Computed values

Task: estimate the LDA+U result for sarcopside-type Ni3P2O8.
Answer: net magnetic moment 6.00 μB/formula unit

Task: estimate the r²SCANh result for orthorhombic CeRhAs (#62).
Answer: net magnetic moment 0.02 μB/formula unit

Task: estimate the r2SCAN meta-GGA result for tetragonal Cs8ZnIn10 (#126).
Answer: net magnetic moment 0.00 μB/formula unit

Task: estimate the r²SCAN+rVV10 result for GaAl2Si2As3 (P63mc).
Answer: net magnetic moment 0.00 μB/formula unit